Task: estimate the HSE06 hybrid DFT result for Cu2Rh3Ba (space group #191).
Answer: cell volume V (6 atoms) 104.0 Å³

Task: estimate the DFT-LDA result for Na3OI (space group #221).
Answer: cell volume V 96.73 Å³ and number of atoms in the cell 5

Q: What does r²SCAN+rVV10 give for SnSr4Te5 (space group #79)?
A: The cell volume V is 726.6 Å³, the number of formula units Z is 2 and the volume per atom is 36.33 Å³.

Q: What does r2SCAN meta-GGA give for Sn4ZnNi3Y2 (space group #115)?
A: The cell volume V (10 atoms) is 195.8 Å³.

Task: estimate the r2SCAN meta-GGA result for IrRhPt4Al8 (space group P2/m).
Answer: cell volume V 211.6 Å³ and number of formula units Z 1

Task: estimate the r2SCAN meta-GGA result for SnCdSeO6 (space group #149).
Answer: cell volume V 109.1 Å³, number of atoms in the cell 9 and volume per atom 12.13 Å³

Q: What does PBE0 give for Mo2O5 (space group #15)?
A: The cell volume V (56 atoms) is 841.7 Å³.

Task: estimate the PBE+D4 result for zincblende BSb.
Answer: cell volume V 143.4 Å³ and number of formula units Z 4

Q: What does DFT (PBEsol) give for Pd2ScY (space group #225)?
A: The cell volume V (16 atoms) is 306.2 Å³.

Q: What does MACE-MPA-0+D3(BJ) (machine-learned potential) give for Sc3LuS3O4 (space group #38)?
A: The cell volume V (Z = 2) is 315.5 Å³.

Q: What does r2SCAN meta-GGA give for Ti5HfN5 (space group #12)?
A: The cell volume V (Z = 2) is 236.9 Å³ and the volume per atom is 10.77 Å³.

Task: estimate the MACE-MPA-0 (machine-learned potential) result for AlIn2As3 (space group #156).
Answer: cell volume V (6 atoms) 164.4 Å³

Q: What does DFT (PBE) give for Bi2O2S (space group #164)?
A: The cell volume V (5 atoms) is 94.43 Å³.

Task: estimate the DFT (PBE) result for Ga2V (space group #181).
Answer: cell volume V 138.3 Å³ and number of atoms in the cell 9

Q: What does r²SCAN+rVV10 give for hexagonal GeSe?
A: The cell volume V (Z = 4) is 189.7 Å³ and the volume per atom is 23.71 Å³.

Task: estimate the r2SCAN meta-GGA result for Zr2HgIn3 (space group Cmmm).
Answer: cell volume V (Z = 2) 262.7 Å³